compound  symmetry  case  method  remark  result  lab value
Rh2LaBaGe2  P4mm  -  PET-OMAD-S (machine-learned potential)  -  lowest optical-branch frequency at the BZ center (negative for an imaginary mode) 74.99 cm-1  -
non-crystalline HfO2–TiO2–Sc2O3 (41.4 mol% HfO2, 40.2 mol% TiO2, 18.3 mol% Sc2O3)  -  -  DFT (r2SCAN)  a learned potential made the glass  static relative permittivity 23.581  -
Ga3CuCa2  Cm  -  DFT (r2SCAN)  -  first-neighbor distance r(Cu–Ga) 2.51 Å; first-neighbor distance r(Ga–Ga) 2.60 Å; first-neighbor distance r(Ca–Ga) 3.02 Å  -
CuCo3  P4/mmm  -  hybrid DFT (HSE06)  doubtful: the run may have ended in a false, metastable or unconverged electronic or spin state  lowest optical-branch frequency at the BZ center (negative for an imaginary mode) -221.6 cm-1  -
BN  F-43m  -  hybrid DFT (HSE06)  -  E_form -1.29 eV/atom  formation enthalpy -266.8 kJ/mol (cubic (c-BN), 298 K, fluorine combustion calorimetry)
trimagnesium diantimonide (Mg3Sb2)  P-3m1  -  r²SCAN and r²SCAN+rVV10  -  ε(0) 25.2  -
Bi5O7F  P-1  -  hybrid DFT (HSE06)  -  calculated monolayer band gap 3.91 eV  -
AlZnPO  P1  -  r²SCAN+rVV10  -  volume 15.3 Å³ per atom  -
BiAgP2S6  P-1  (01-1) face  r²SCAN+rVV10  -  surface ionisation energy 6.06 eV  -
Sn2In11Mg2Y3N18  P3  -  DFT (r2SCAN)  -  density 6.29 g/cm^3; energy of cohesion 4.20 eV/atom  -
AuAc2As2O  C2/m  -  DFT (r2SCAN)  -  oxygen electric field gradient (Vzz) 0.49 ×10²¹ V/m²; quadrupole asymmetry parameter for oxygen 0.51; unsigned quadrupole coupling constant (QCC) of O 0.304 MHz; highest O NQR frequency 0.087 MHz  -
In2SeS2  I4_1md  -  r²SCAN+rVV10 and r²SCAN  -  position of the strongest Raman peak 211 cm-1; Raman peak area percent (strongest line) 53; scattering efficiency of the strongest Raman-active phonon 1100 ×10⁻⁹ per cm per sr; total Raman scattering efficiency S 2100 ×10⁻⁹ per cm per sr; orientationally averaged clamped-ion permittivity 4.79  -